According to GFN1-xTB (tight binding), rhombohedral Pb3CdSe2Te2 (space group R3m) has a unit cell volume (hexagonal axes) of 663.1 Å³, a number of formula units Z of 3 and a volume per atom of 27.63 Å³.

According to rSCAN, tetragonal dipotassium hexaiodoplatinate (space group P4/mnc) has a unit cell volume (Z = 2) of 699.9 Å³ and a volume per atom of 38.88 Å³.

At the DFT-r2SCAN level, tetragonal Ta5AlP2 (space group I4/mcm) shows a unit cell volume (Z = 4) of 505.3 Å³.

At the DFT-PBE level, titanium(IV) oxide(B) shows a unit cell volume of 291.9 Å³ and a number of atoms in the cell of 24.

According to DFT-PBE, rhombohedral BiAlO3 (space group R3c) has a unit cell volume (hexagonal axes, Z = 6) of 342.7 Å³.

At the DFT-PBEsol level, tetragonal IrRh2Ni5 (space group I4/mmm) shows a unit cell volume of 188.2 Å³, a number of formula units Z of 2 and a volume per atom of 11.76 Å³.

At the SevenNet-0 (machine-learned potential) level, Mg5S4Se (space group I4/mmm) shows a unit cell volume of 370.0 Å³ and a number of atoms in the cell of 20.

At the DFT-r2SCAN level, orthorhombic Sn3Pb3C4Ge2 (space group Pmm2) shows a unit cell volume (Z = 1) of 255.2 Å³.